{"compound": "MgO₆SiY₂", "space_group": "P2₁/c", "method": "r2SCAN", "calculated E_g (direct) [eV]": 6.35}
{"compound": "Sm3AgSiSe4S3", "space_group": "P63", "system": "temperature: 300", "method": "r2SCAN+rVV10", "c-axis κ_lat at 300 K from first-principles Boltzmann transport (r²SCAN) [W/(m K)]": 1.90}